{"formula": "GaAl2As3", "sg": "I-4m2", "xc": "r2SCAN+rVV10", "total magnetic moment per formula unit [μB]": 0.00}